Compound & Space group & Method & Result & lab value \\
\hline
F$_2$OSi & #52 & HSE & electronic permittivity 1.74; refractive index 1.32; birefringence 0.040; reflectance below the gap 0.019; electronic polarisability 3.05 Å³ per formula unit & - \\
AlAsC$_6$ & #186 & r²SCAN & electronic permittivity 3.87; lowest optical vibration at Γ 80 cm⁻¹; highest vibration at Γ, with the longitudinal shift 2088 cm⁻¹; mean frequency of the polar vibrations 192 cm⁻¹ & - \\
GaO$_3$Rh & #148 & r²SCAN & electronic permittivity 6.70; ionic permittivity 6.67; refractive index 2.59; birefringence 0.034; reflectance below the gap 0.196; electronic polarisability 7.97 Å³ per formula unit & - \\
RbAu3Se2 & P-3m1 & HSE & electronic permittivity 6.08; refractive index 2.47; birefringence 0.298; reflectance below the gap 0.179; electronic polarisability 25.1 Å³ per formula unit & - \\
O$_8$V$_3$Zn$_2$ & #1 & HSE & electronic permittivity 4.84; refractive index 2.20; birefringence 0.386; reflectance below the gap 0.141; electronic polarisability 18.9 Å³ per formula unit & - \\
Br$_8$K$_2$PuSn & #10 & r2SCAN+rVV10 shifted to the HSE06 gap & electronic permittivity 19.5; refractive index at 589 nm 2.02; birefringence at long wavelengths 4.878; birefringence at 589 nm 0.112; onset of direct absorption at 1 per μm 0.16 eV; calculated onset above band gap 0.04 eV & - \\
15R-SZn & - & r²SCAN & electronic permittivity 5.40; ionic permittivity 3.04; refractive index 2.32; birefringence 0.019; reflectance below the gap 0.159; electronic polarisability 5.56 Å³ per formula unit & SZn (phase not stated): electronic permittivity = 5.1 (from n squared), refractive index = 2.356 (Ag-activated); SZn (wurtzite, P63mc): size of the birefringence = 0.02 \\
B$_2$LaO$_6$Sc & #148 & r²SCAN & electronic permittivity 3.46; ionic permittivity 13.6; refractive index 1.86; birefringence 0.090; reflectance below the gap 0.090; electronic polarisability 12.7 Å³ per formula unit & - \\
Ca$_2$O$_8$Ru$_3$ & #12 & HSE & electronic permittivity 5.38; refractive index 2.32; birefringence 0.680; reflectance below the gap 0.158; electronic polarisability 23.6 Å³ per formula unit & - \\
marcasite-type FeP$_2$ & #58 & HSE & electronic permittivity 14.8; refractive index 3.84; birefringence 0.082; reflectance below the gap 0.345; electronic polarisability 7.40 Å³ per formula unit & - \\
Li$_7$NbO$_6$ & #146 & HSE & electronic permittivity 3.26; refractive index 1.81; birefringence 0.043; reflectance below the gap 0.082; electronic polarisability 13.1 Å³ per formula unit & - \\
I$_3$Tl & #62 & HSE & electronic permittivity 6.29; refractive index 2.51; birefringence 0.726; reflectance below the gap 0.185; electronic polarisability 24.0 Å³ per formula unit & - \\
Ba2AlSbO6 & Fm-3m & r²SCAN & electronic permittivity 4.10; ionic permittivity 12.4; refractive index 2.02; birefringence 0.000; reflectance below the gap 0.115; electronic polarisability 15.4 Å³ per formula unit & - \\
zinc-blende BeS & F-43m & HSE & electronic permittivity 4.90; refractive index 2.21; birefringence 0.000; reflectance below the gap 0.143; electronic polarisability 3.90 Å³ per formula unit & - \\
chalcopyrite As$_2$BeSn & - & r2SCANh & electronic permittivity 10.68; lowest optical vibration at Γ 86 cm⁻¹; highest vibration at Γ, with the longitudinal shift 531 cm⁻¹ & - \\
stillwellite-type BO$_5$PPb & - & HSE & electronic permittivity 3.32; refractive index 1.82; birefringence 0.035; reflectance below the gap 0.085; electronic polarisability 9.92 Å³ per formula unit & - \\
BaBi2SnS6 & R3 & r2SCAN and r2SCAN+rVV10 & electronic permittivity 9.43; ionic permittivity 30.0; refractive index 3.07; birefringence 0.009; reflectance below the gap 0.259; electronic polarisability 48.0 Å³ per formula unit & - \\
AcGaO$_6$SrTi & #11 & PBE0 & electronic permittivity 4.44; lowest optical vibration at Γ 4 cm⁻¹; highest vibration at Γ, with the longitudinal shift 806 cm⁻¹ & - \\
BrSSb & #62 & r2SCAN and r2SCAN+rVV10 & electronic permittivity 7.51; ionic permittivity 91.6; refractive index 2.74; birefringence 0.707; reflectance below the gap 0.217; electronic polarisability 13.1 Å³ per formula unit & - \\
GaMoO$_6$Sb & #102 & HSE & electronic permittivity 4.82; refractive index 2.20; birefringence 0.152; reflectance below the gap 0.140; electronic polarisability 13.3 Å³ per formula unit & - \\
Ba$_2$InIrO$_6$ & #12 & HSE & electronic permittivity 5.25; refractive index 2.29; birefringence 0.122; reflectance below the gap 0.154; electronic polarisability 20.2 Å³ per formula unit & - \\
Ba$_4$O$_8$PdTa & #65 & HSE & electronic permittivity 4.70; refractive index 2.17; birefringence 0.010; reflectance below the gap 0.136; electronic polarisability 29.7 Å³ per formula unit & - \\
Ba$_8$F$_2$OSb$_4$ & #139 & HSE & electronic permittivity 7.14; refractive index 2.67; birefringence 0.115; reflectance below the gap 0.207; electronic polarisability 81.8 Å³ per formula unit & - \\
Ag$_2$BGaSe$_4$ & #82 & r²SCAN & electronic permittivity 7.96; ionic permittivity 2.74; refractive index 2.82; birefringence 0.064; reflectance below the gap 0.227; electronic polarisability 29.3 Å³ per formula unit & - \\